- PtPb3SeTe3 (space group R3m): GFN1-xTB (tight binding) (remark: doubtful: it relaxed to a cell whose proportions differ from the given one's by over 8%) wavenumber of the lowest-lying optical phonon at the Brillouin zone centre (negative if imaginary) 48.43 1/cm
- Ir6WV (space group P4/mmm), 193Ir Mössbauer effect: r2SCAN ⟨δ⟩ relative to Ir metal 0.52 mm/s
- Al4MgY (space group F-43m), in the unit cell of CaMgAl4: PBEsol bulk modulus B 66 GPa
- KMnF4 (potassium tetrafluoromanganate(III)) (space group P21/c): r2SCAN+U second-order elastic constant C46 -6.9 GPa